Simulation summary

Calculations on Cu8FeO22Sr6Y3 (P2/m, monoclinic) with r2SCAN+U yield an energy above hull (E_hull) of 21 meV atom⁻¹, a density of states at the Fermi level of 0.07 per eV per atom, a Sommerfeld parameter γ from the bare DOS at E_F of 6.4 mJ/(mol K²) and a density of 5.82 g cm⁻³.
With PBEsol+DMFT, we obtain for nickel nitride (Ni3N) (P6322, hexagonal) (under uniaxial strain of -3% in the [11-20] direction) an electronic specific-heat coefficient γ of 8.132 mJ/(mol K²).
Calculations on InSZr3 (Cmcm, orthorhombic) with r2SCAN yield an energy above hull (E_hull) of 8 meV atom⁻¹, a cohesive energy (E_coh) of 5.44 eV per atom, a density of states at the Fermi level of 0.58 per eV per atom, a Sommerfeld parameter γ from the bare DOS at E_F of 6.85 mJ/(mol K²) and a density of 6.61 g cm⁻³.
Calculations on CoGaNbNi (F-43m, cubic) with r2SCAN yield an energy above hull (E_hull) of 63 meV atom⁻¹, a cohesive energy (E_coh) of 4.97 eV per atom, a density of states at the Fermi level of 0.52 per eV per atom, a Sommerfeld parameter γ from the bare DOS at E_F of 4.88 mJ/(mol K²) and a density of 8.84 g cm⁻³.
With PBEsol+DMFT, we obtain for Pd2PtV (P4/mmm, tetragonal) an electronic specific-heat coefficient γ of 50.80 mJ/(mol K²).
Calculations on Ti3Sb (Pm-3n) with r2SCAN yield a vibrational contribution to the entropy at 50 K of 7.6 J/(mol K), a vibrational contribution to the entropy at 100 K of 34.0 J/(mol K), a vibrational contribution to the entropy at 200 K of 85.2 J/(mol K), a vibrational contribution to the entropy at 298 K of 121.2 J/(mol K), a vibrational contribution to the entropy at 600 K of 188.4 J/(mol K) and a vibrational contribution to the entropy at 1000 K of 238.8 J/(mol K).
Calculations on a-Ge31Se69 with r2SCAN+rVV10 (remark: a learned potential made the glass) yield a phonon entropy S_ph (T = 300 K) of 4.77 k_B per atom and a zero point energy E_ZP of 28.8 meV atom⁻¹.
Calculations on La3GaOS5 (Pnma) with r2SCAN yield a vibrational contribution to the entropy at 50 K of 29 J/(mol K), a vibrational contribution to the entropy at 100 K of 97 J/(mol K), a vibrational contribution to the entropy at 200 K of 219 J/(mol K), a vibrational contribution to the entropy at 298 K of 306 J/(mol K), a vibrational contribution to the entropy at 600 K of 472 J/(mol K) and a vibrational contribution to the entropy at 1000 K of 598 J/(mol K).
With r2SCAN, we obtain for CaCu4La2Si4 (Immm, orthorhombic) an energy above hull (E_hull) of 11 meV atom⁻¹, a cohesive energy (E_coh) of 4.60 eV per atom, a density of states at the Fermi level of 0.40 per eV per atom, a Sommerfeld parameter γ from the bare DOS at E_F of 10.3 mJ/(mol K²) and a density of 5.43 g cm⁻³.
With r2SCAN, we obtain for LiOsY2 (Fm-3m, cubic) an energy above hull (E_hull) of 0.0 meV atom⁻¹, a cohesive energy (E_coh) of 4.68 eV per atom, a density of states at the Fermi level of 0.65 per eV per atom, a Sommerfeld parameter γ from the bare DOS at E_F of 6.12 mJ/(mol K²), a density of 7.47 g cm⁻³ and a SOC-corrected formation energy of -0.188 eV per atom.
With r2SCAN, we obtain for silver trifluoride (AgF3) (Pnma, orthorhombic) a heat capacity at 50 K and constant volume of 21.2 J/(mol K), a heat capacity at 100 K and constant volume of 49.2 J/(mol K), a heat capacity at 200 K and constant volume of 76.4 J/(mol K), a heat capacity at 298 K and constant volume of 87.2 J/(mol K), a heat capacity at 600 K and constant volume of 96.4 J/(mol K) and a heat capacity at 1000 K and constant volume of 98.4 J/(mol K).
With r2SCAN, quasi-harmonic to first order, at constant pressure, with the electrons' part, if any, we obtain for NiAs-type scandium monotelluride (ScTe) a constant-pressure heat capacity C_p at 300 K computed with the r2SCAN functional of 49.6 J/(mol K).
With PET-MAD, by thermodynamic integration, we obtain for C3NbTa2 (I4/mmm, tetragonal) a melting temperature from a universal interatomic potential of 3518 K, a melting enthalpy ΔH_m from a foundation-model potential of 462.6 kJ/mol and a volume change on melting (universal potential) of 13.8 %.
Calculations on Al6Au2Ba2Si3 (I4mm, tetragonal) with r2SCAN yield an energy above hull (E_hull) of 33 meV atom⁻¹, a cohesive energy (E_coh) of 4.01 eV per atom, a density of states at the Fermi level of 0.33 per eV per atom, a Sommerfeld parameter γ from the bare DOS at E_F of 10.1 mJ/(mol K²), a density of 5.63 g cm⁻³ and a SOC-corrected formation energy of -0.453 eV per atom.
Calculations on AcCs2O12U3 (R-3m, rhombohedral) with r2SCAN yield an energy above hull (E_hull) of 66 meV atom⁻¹, a cohesive energy (E_coh) of 6.14 eV per atom, a density of states at the Fermi level of 0.52 per eV per atom, a Sommerfeld parameter γ from the bare DOS at E_F of 22.1 mJ/(mol K²), a density of 6.63 g cm⁻³ and a SOC-corrected formation energy of -3.121 eV per atom.
With r2SCAN+rVV10, we obtain for MoS6V2 (C2/m, monoclinic) an energy above hull (E_hull) of 112 meV atom⁻¹, a cohesive energy (E_coh) of 4.74 eV per atom, a density of states at the Fermi level of 0.27 per eV per atom, a Sommerfeld parameter γ from the bare DOS at E_F of 5.76 mJ/(mol K²) and a density of 4.04 g cm⁻³.
Calculations on SbSn2Ti5 (Pbam, orthorhombic) with r2SCAN yield an energy above hull (E_hull) of 90 meV atom⁻¹, a cohesive energy (E_coh) of 4.43 eV per atom, a density of states at the Fermi level of 0.61 per eV per atom, a Sommerfeld parameter γ from the bare DOS at E_F of 11.60 mJ/(mol K²), a density of 6.64 g cm⁻³ and a SOC-corrected formation energy of -0.369 eV per atom.
With r2SCAN+rVV10, we obtain for a-As50Sb17Te33 (remark: a learned potential made the glass) a phonon entropy S_ph (T = 300 K) of 5.38 k_B per atom and a zero point energy E_ZP of 22.2 meV atom⁻¹.
Calculations on Au5Si3Y2 (Cmc21, orthorhombic) with r2SCAN yield an energy above hull (E_hull) of 44 meV atom⁻¹, a cohesive energy (E_coh) of 4.51 eV per atom, a density of states at the Fermi level of 0.23 per eV per atom, a Sommerfeld parameter γ from the bare DOS at E_F of 5.5 mJ/(mol K²), a density of 11.1 g cm⁻³ and a SOC-corrected formation energy of -0.599 eV per atom.
Calculations on Li4RhIn (P21/m) with r2SCAN yield an energy above hull (E_hull) of 29 meV atom⁻¹, a cohesive energy (E_coh) of 2.61 eV per atom, a density of states at the Fermi level of 0.39 per eV per atom, a Sommerfeld parameter γ from the bare DOS at E_F of 5.52 mJ/(mol K²) and a density of 4.40 g cm⁻³.
Calculations on ScNi2Si2 (I4/mmm) with PBEsol+DMFT yield an electronic specific-heat coefficient γ of 8.865 mJ/(mol K²).
With r2SCAN+rVV10, harmonic, we obtain for OTeZr (P4/nmm, tetragonal) a first phonon band gap edge ratio from r2SCAN (upper/lower, 1 when there is no gap) of 1.07, a zero-point energy (ZPE) calculated with r2SCAN of 45.6 meV atom⁻¹ and a r2SCAN vibrational entropy at 298 K of 85.2 J/(mol K).
Calculations on a-B39N26H35 (mass density 1.960 g cm⁻³) with r2SCAN+rVV10 (remark: a learned potential made the glass) yield a phonon entropy S_ph (T = 300 K) of 0.708 k_B per atom and a zero point energy E_ZP of 196 meV atom⁻¹.
With r2SCAN+rVV10, we obtain for Ca6P2N (P21/c) an energy above hull (E_hull) of 63 meV atom⁻¹, a cohesive energy (E_coh) of 3.82 eV per atom, a density of states at the Fermi level of 0.04 per eV per atom, a Sommerfeld parameter γ from the bare DOS at E_F of 0.81 mJ/(mol K²) and a density of 2.33 g cm⁻³.
Calculations on Al2MgPd (Pnma, orthorhombic) with r2SCAN yield an energy above hull (E_hull) of 0.0 meV atom⁻¹, a cohesive energy (E_coh) of 3.80 eV per atom, a density of states at the Fermi level of 0.19 per eV per atom, a Sommerfeld parameter γ from the bare DOS at E_F of 1.84 mJ/(mol K²) and a density of 4.48 g cm⁻³.
Calculations on GaInZn11 (C2/m, monoclinic) with r2SCAN yield an energy above hull (E_hull) of 91 meV atom⁻¹, a cohesive energy (E_coh) of 1.56 eV per atom, a density of states at the Fermi level of 0.27 per eV per atom, a Sommerfeld parameter γ from the bare DOS at E_F of 8.2 mJ/(mol K²) and a density of 7.11 g cm⁻³.
With PBEsol+DMFT, we obtain for VNi3Se4 (P-42m) an electronic specific-heat coefficient γ of 42.208 mJ/(mol K²).
With r2SCAN, we obtain for La3Ni2Rh6Pt (R-3m) an energy above hull (E_hull) of 0.0 meV atom⁻¹, a cohesive energy (E_coh) of 5.57 eV per atom, a density of states at the Fermi level of 0.59 per eV per atom, a Sommerfeld parameter γ from the bare DOS at E_F of 16.8 mJ/(mol K²), a density of 10.63 g cm⁻³ and a SOC-corrected formation energy of -0.618 eV per atom.
With r2SCAN, we obtain for ThNi2Ge2 (I4/mmm) an energy above hull (E_hull) of 21 meV atom⁻¹, a cohesive energy (E_coh) of 5.32 eV per atom, a density of states at the Fermi level of 0.50 per eV per atom, a Sommerfeld parameter γ from the bare DOS at E_F of 5.85 mJ/(mol K²), a density of 9.81 g cm⁻³ and a SOC-corrected formation energy of -0.718 eV per atom.
Calculations on Na4Mn5O12 (C2/c) with harmonic phonons in HSE06 (as a correction to r2SCAN's, with PBEsol+U's Born charges) yield a vibrational contribution to the entropy at T = 298 K at the HSE06 level of 328 J/(mol K), a heat capacity at 298 K in the harmonic approximation (HSE06) of 380 J/(mol K), a HSE06 ratio of the top to the bottom of the first phonon gap (1 if gapless) of 1, a highest Γ-point phonon frequency without LO-TO splitting (HSE06) of 735 cm^-1, a largest imaginary phonon frequency (HSE06, given as negative, 0 if none) of 0 cm^-1 and a HSE06 frequency of the softest zone-centre optic mode (negative when imaginary) of 88 cm^-1.
With PET-OMAD-S (machine-learned potential), we obtain for P3Sc4Se (Pm-3m, cubic) a lowest ω_opt(Γ) (< 0 if imaginary) of 118.3 cm^-1, a mean coefficient of linear thermal expansion at T = 300 K of 12.73 ×10⁻⁶ K⁻¹, a macroscopic Grüneisen parameter at 300 K of 1.755, a heat capacity at 300 K under constant pressure of 182.40 J/(mol K) and a third-law entropy at 298.15 K of 197.92 J/(mol K).
With PBEsol+DMFT, we obtain for AgAuNi2 (Fm-3m, cubic) an electronic specific-heat coefficient γ of 38.232 mJ/(mol K²).